At the DFT-PBEsol level, NiPtBi2O8 [#10] (remark: other calculations of this phase find no net moment) shows a magnetic moment of 1.34 μB/formula unit.
At the TPSS level, MgCr5Se8 [#216] shows a magnetic moment of 16.00 μB/formula unit.
At the r2SCAN+U+rVV10 level, Tl2FeCl3F [#71] shows a magnetic moment of 0.00 μB/formula unit.
At the DFT (r2SCAN) level, Fe2CoNi [#123] shows a magnetic moment of 8.43 μB/formula unit.
According to DFT-PBEsol, ScNbCo2 [#123] has a magnetic moment of 1.53 μB/formula unit.
According to DFT-PBEsol, Co2NiRhAg4Cu8 [#99] (remark: another spin order may be lower) has a magnetic moment of 3.04 μB/formula unit.
According to DFT (r2SCAN), TmRe2 [#194] (remark: 4f moments left out) has a magnetic moment of 0.00 μB/formula unit.
According to WC, MnFe2PtNi8 [Pmmm] (remark: another spin order may be lower) has a magnetic moment of 14.71 μB/formula unit.